First-principles data

compound & symmetry & system & lab value & method & result \\
\hline
CaCu6As4 & I4/mmm & - & - & r2SCAN & interband ε2 (0.5 eV) 45; interband ε2 (0.75 eV) 25; interband ε2 (1 eV) 14; interband ε2 (1.25 eV) 13; interband ε2 (1.5 eV) 13; interband ε2 (2 eV) 9.7 \\
Mn0.25Sc0.75IrSi & Pnma & random alloy & - & r2SCAN & energy of formation -1.09 eV/atom \\
Ca2GeSi & Amm2, #38 & - & - & r2SCAN & resistivity times mean free path along worst axis 52.2 ×10⁻¹⁶ Ω m² \\
Ba2PtUS6 & I4/m & - & - & r2SCAN+rVV10 & field gradient Vzz (Ba) -3.27 ×10²¹ V/m²; field gradient's asymmetry (Ba) 0.00; quadrupole coupling size (Ba) 18.7 MHz; highest NQR line (Ba) 9.33 MHz; field gradient Vzz (U) -9.61 ×10²¹ V/m²; field gradient's asymmetry (U) 0.00 \\
S3SeSi2 & P1, #1 & - & - & PET-MAD-S 1.6+D3(BJ) (machine-learned potential) & volume 25.6 Å³/atom \\
Ba3Sb3Sc & R3c, #161 & (11-20)-oriented surface & - & r2SCAN & adsorption energy of whole H2O in r2SCAN -0.95 eV \\
O8P2SrZr & P-3m1, #164 & - & - & r2SCAN & gap slope with pressure 7.1 meV/GPa; theoretical gap slope with log volume -0.52 eV; theoretical least direct gap slope with log volume -0.39 eV; hydrostatic bulk modulus 72.3 GPa \\
Mo2Nb5W5 & C2/m, #12 & - & - & r2SCAN & states at the Fermi level 0.49 per eV per atom \\
Cd2MgSSe2 & Cmc21, #36 & T = 300 K & - & r2SCAN+rVV10 & median free path (heat carriers) 150 nm; median speed (heat carriers) 1.7 km/s; median lifetime (heat carriers) 76 ps \\
IrSe2 & Pnma, #62 & - & IrSe2 (orthorhombic, Pnma): optical gap 1.0 eV (polycrystal, p-type, approximate value) & HSE06 & theoretical band gap 0.00 eV \\
CdO4Zn3 & Pmn21, #31 & - & - & r2SCAN & spontaneous polarisation 79.2 μC/cm²; switching barrier upper bound 66.3 meV/atom; polar well depth upper bound 66.3 meV/atom; ideal switching field upper bound 20.1 MV/cm; non-polar reference's energy above the crystal 66.3 meV/atom \\
MgRu2Ge2 & I4/mmm & - & - & r2SCAN & net moment 0.00 μB/atom \\